HgCrTeO₆ in C2/c, #15 was studied in r2SCAN+rVV10, where its bulk modulus B equals 77 GPa.
Mg₄In₃ in Immm, #71 was studied in r2SCAN, where its shear modulus equals 18.8 GPa, its Young's modulus equals 49.6 GPa, its Poisson's ratio ν equals 0.32, its crystal density equals 4.63 g/cm3, its bulk modulus equals 46.5 GPa and its universal anisotropy factor AU equals 0.20.
Within r2SCAN+rVV10, Ce(SO4)2·4H2O in Fddd is found to have a slope of Eg versus pressure of 62.8 meV/GPa, a calculated band gap volume deformation potential of -2.90 eV, a calculated volume deformation potential of the minimum direct band gap of -3.01 eV and a bulk modulus of 46.2 GPa.
Within PBEsol, Co₂NiAl₅ in I4mm, #107 ([100] axis strained uniaxially by -2.4%) is found to have a calculated energy band gap of 0.00 eV.
SrBi₂Ta₂O₉(100) [Cmc2₁] covered by Ga₂AsP(001) [P4̄m2] [zincblende (100)] was studied in r2SCAN+rVV10, where its shortest interatomic distance across the interface equals 1.87 Å.
TiMoZn₄ in P4/mmm, #123 was studied in r2SCAN, where its room-temperature resistivity equals 15.7 micro-ohm cm.
BaS₃(100) [P4̄2₁m] covered by Ag(100) [Fm3̄m] was studied in r2SCAN+rVV10 (remark: this method failed a lab check: work of separation), where its work of separation W_sep equals 1.22 J m-2.
NaSbTeO₆ in P321, #150 was studied in HSE06, where its calculated energy band gap equals 3.32 eV.
Within r2SCAN, Cs2BaPbF6 in Fm-3m is found to have an energy separation between the two highest valence bands of 2.08 eV.
Within r2SCAN+U, KMnCl3·2H2O in P-1 (remark: without LO-TO splitting) is found to have a maximum zone-center phonon frequency (no LO-TO splitting) of 3560 cm^-1.
Within r2SCAN+rVV10, SrN₂O₆(110) [Pa3̄] covered by BN(110) [F4̄3m] is found to have a work of separation W_sep of 0.675 J m-2, a shortest interatomic distance across the interface of 1.50 Å and an interface dipole Δ of 1.51 eV.
Mg₂FeWO₆ in P2₁/c, #14 was studied in r2SCAN+U shifted to the HSE06 gap, where its n(589 nm) at 54° from c equals 2.30, its index of refraction at 21° to the a-axis for a wavelength of 589 nm equals 2.35 and its index of refraction for b-polarized light (589 nm) equals 2.39.
Within r2SCAN+rVV10 with HSE06 band edges, Er on Bi's site in Bi2WO4(TeO3)2 in C2/c is found to have a non-4f unpaired-electron count for net charge +1 of 1 and a non-4f unpaired-electron count for net charge 0 of 0.00.
Within r2SCAN+rVV10, FrBiO₂ in C2/c, #15 is found to have a minimum bismuth–oxygen bond distance d_min of 2.08 Å and a minimum francium–oxygen bond distance d_min of 3.06 Å.
Within PBEsol, Ca3AgMg2 in P4/mmm is found to have a min. optical phonon freq. at Γ (imag. as negative) of 65.78 cm^-1, a 300 K lattice-scattering resistivity in the basal plane of 12.86 micro-ohm cm, a phonon contribution to the c-axis resistivity at 300 K of 14.50 micro-ohm cm, a λ of 0.290 and an electron mean free path (EMFP) at 300 K of 9.674 nm.
ThIr₂Si₂ in P4/nmm, #129 was studied in r2SCAN, where its real part of the dielectric constant at a wavelength of 633 nm equals 5.1 and its ε2 at 633 nm equals 15.